Crystal & Symmetry & System & Method & Remark & Result \\
\hline
Ga2Ta5Si & I4/mcm & - & DFT (r2SCAN) & - & ΔEf -0.4 eV atom⁻¹ \\
Pb5SnSi2 & I-4 & - & hybrid DFT (HSE06) & - & computed band-gap energy 0.0 eV \\
La4GePSe2 & P2/m & - & r2SCAN+rVV10 & - & La 5d PDOS per atom integrated over occupied states 2.0; La 4f PDOS per atom integrated over occupied states 0.2; lanthanum 4f band centre (filled states only, Fermi level at zero) -2.11 eV; Ge 4s PDOS per atom integrated over occupied states 1.3; germanium 4s band centre (filled states only, Fermi level at zero) -7.59 eV; Ge 4p PDOS per atom integrated over occupied states 3.0 \\
SrKRbCl4 & I4mm & - & r2SCAN+rVV10 & - & dNN(Sr–Cl) 2.77 Å; dNN(K–Cl) 3.02 Å; dNN(Rb–Cl) 3.10 Å \\
Cr2MnSiSe6 & R3 & - & MS-PBEl & - & total magnetic moment per atom 1.1 μB per atom \\
Mn3Ca2O8 & C2/m & - & r2SCAN+U & - & r.m.s. amplitude of vibration of oxygen parallel to the a axis at 298 K 0.074 Å; O rms displacement from equilibrium along b, ⟨u_b²⟩^(1/2), at 298 K 0.074 Å; rms displacement of O along c at 298 K 0.073 Å \\
ordered ScAs0.5Sb0.5 & P63/mmc & - & r2SCAN+SOC & - & electronic density of states near the Fermi level (within about 0.2 eV) 0.187 states/eV per atom \\
orthorhombic zinc monoantimonide(001) surface & Pbca & top layer Zn, then Sb & DFT (r2SCAN) & - & direction-averaged surface stress (tensile positive) -0.7 N/m \\
CdAg2GeSeTe3 & Cm & - & MACE-MPA-0 (machine-learned potential) & - & Voigt–Reuss–Hill shear modulus 10.99 GPa; aggregate Young's modulus Y (VRH) 29.89 GPa; polycrystalline Poisson's ratio ν (Hill average) 0.359; longitudinal wave velocity of the polycrystalline aggregate 2.986 km/s; aggregate shear-wave velocity VS 1.399 km/s; Debye temperature ΘD from the average sound velocity 147.9 K \\
Al3AgTi2 & R-3m & - & hybrid DFT (HSE06) & doubtful & largest atomic spin magnetic moment 0.938 μB \\
Pt5Sc3 & Cmmm & - & DFT (r2SCAN) & - & ε2^inter(3 eV) 14; ε2^inter(5 eV) 14 \\
Hf3MgN4 & Pm-3m & - & DFT (r2SCAN) & - & Raman efficiency dS/dΩ of the most intense line 0 ×10⁻⁹ per cm per sr; Raman efficiency summed over all modes 0 ×10⁻⁹ per cm per sr \\
SnGe3RuP4 & P1 & - & hybrid DFT (HSE06) & - & volume per atom 19 Å^3/atom \\
AlInZn2Sr & I4mm & - & DFT (r2SCAN) & - & ρ 5.31 g cm⁻³ \\
GaPt15Si24 & P3m1 & - & DFT (r2SCAN) & - & total magnetic moment per atom 0.0 μB per atom \\
GaZn2PN4 & I-4 & - & DFT (r2SCAN) & - & C16 0.4 GPa \\
GaHg2Y3 & P4/mmm & - & DFT (r2SCAN) & - & softest optical mode frequency at q = 0 (negative if unstable) 48.40 cm^-1 \\
VSr3O6 & Cmc21 & - & hybrid DFT (HSE06) & - & high-frequency dielectric constant 5.07; optical index n 2.25; birefringence magnitude 1.309; normal-incidence reflectance below the band gap 0.148; high-frequency polarizability α∞ 22.9 Å³ per formula unit \\
ScPd2In2 & P-3m1 & (0001) surface, 10.9 Å film & PBEsol+DMFT & - & largest screened d-shell local moment in the paramagnetic phase 0.015 μB; maximum equal-time d-shell moment 0.726 μB; quasiparticle mass enhancement 1.003 \\
cesium magnesium ferrocyanide & Fm-3m & - & DFT (r2SCAN) & - & wavenumber of the highest-lying longitudinal polar phonon 2149 cm^-1 \\
Sn2Rh & Cmce & +1% uniaxial strain along [100] & OFR2 & doubtful: the average over energy may be far from the value at the Fermi level itself, and can even change the other way & electronic density of states near the Fermi level (within about 0.4 eV) 0.379 states/eV per atom \\
NiCu4 & I4/m & +2.4% biaxial strain in the (001) plane & DFT (r2SCAN) & - & softest optical mode frequency at q = 0 (negative if unstable) 162.4 cm^-1 \\
RhRuV & P63/mmc & - & DFT (r2SCAN) & - & V-3d N(EF) per eV per V atom 0.72; Ru-4d N(EF) per eV per Ru atom 0.32; Rh-4d N(EF) per eV per Rh atom 0.34 \\
CrNbP & P-62m & - & DFT (r2SCAN) & - & highest spin moment in any atom-centred sphere 2.01 μB \\